## orthorhombic NiSi(111)/stannite Cu2CdSnTe4(001) junction
r²SCAN+rVV10 results
remark: this method failed a lab check: work of separation
work of separation W_sep: 1.37 J/m^2

## Pb(111) on CaF2(111) (fluorite structure)
r²SCAN+rVV10 results
remark: this method failed a lab check: a work of adhesion's change between two substrates
work of separation W_sep: 0.28 J/m^2
work of adhesion (capped at twice the metal surface energy): 0.28 J/m^2
θc: 113 deg

## rhombohedral ZnGeO3(0001)/rhombohedral Ge4As2Te7(0001) junction
r²SCAN+rVV10 results
work of separation W_sep: 0.576 J/m^2
d_min (film–substrate): 2.77 angstrom
interfacial dipole shift: 0.863 eV

## two-layer NbCoTe4
r²SCAN+rVV10 results
remark: this method failed a lab check: work of separation
ideal work of separation: 0.359 J/m^2

## film of Al3Sc(111) on TaSi2(10−11)
r²SCAN+rVV10 results
work of separation W_sep: 2.64 J/m^2
work of adhesion (capped at twice the metal surface energy): 2.64 J/m^2
θc: 41 deg
interlayer distance at the interface: 1.75 angstrom

## monoclinic NbAs2(20-1)/hexagonal Ru(10-10) junction
r²SCAN+rVV10 results
work of separation W_sep: 3.91 J/m^2
d_min (film–substrate): 2.37 angstrom
Φ(NbAs2) − Φ(Ru): 0.259 eV

## Pnma ScAlO3(100) on F-43m InP(110)
r²SCAN+rVV10 results
work of separation W_sep: 0.611 J/m^2
d_min (film–substrate): 1.69 angstrom
interfacial dipole shift: -0.883 eV

## P4/nmm BiOCl(001) on Fm-3m Mg2Si(111)
r²SCAN+rVV10 results
work of separation W_sep: 0.43 J/m^2
d_min (film–substrate): 2.57 angstrom

## rhombohedral BaNiF6(11-20)/monoclinic NdCuS2(001) junction
r²SCAN+rVV10 results
work of separation W_sep: 1.61 J/m^2
d_min (film–substrate): 2.15 angstrom
interfacial dipole shift: 1.61 eV

## P-3m1 MgBr2(0001) on F-43m InSb(110)
r²SCAN+rVV10 results
work of separation W_sep: 0.137 J/m^2
d_min (film–substrate): 3.66 angstrom
interfacial dipole shift: -0.114 eV

## hexagonal WC(10-10)/A15 Nb3Te(110) junction
r²SCAN+rVV10 results
work of separation W_sep: 4.94 J/m^2
d_min (film–substrate): 1.99 angstrom
Φ(WC) − Φ(Nb3Te): 1.70 eV

## orthorhombic CoAsS(010)/sulvanite-type Cu3VSe4(100) junction
r²SCAN+rVV10 results
work of separation W_sep: 0.71 J/m^2
d_min (film–substrate): 2.29 angstrom
interfacial dipole shift: 0.06 eV

## tetragonal Ba3In2O6(001)/cubic Rb2Te(110) junction
r²SCAN+rVV10 results
work of separation W_sep: 0.42 J/m^2
d_min (film–substrate): 2.85 angstrom
interfacial dipole shift: -0.60 eV

## cubic LaAlO3(110)/cubic GaP(110) junction
r²SCAN+rVV10 results
work of separation W_sep: 1.62 J/m^2
d_min (film–substrate): 1.96 angstrom
interfacial dipole shift: -1.86 eV

## film of Au(111) on C49-type TiSi2(001)
r²SCAN+rVV10 results
work of separation W_sep: 2.48 J/m^2
work of adhesion (capped at twice the metal surface energy): 2.45 J/m^2
θc: 0 deg
interlayer distance at the interface: 1.91 angstrom

## TaN(10-10) [P-6m2]/rhombohedral KTbS2(10-14) junction
r²SCAN+rVV10 results
remark: this method failed a lab check: work of separation
work of separation W_sep: 0.76 J/m^2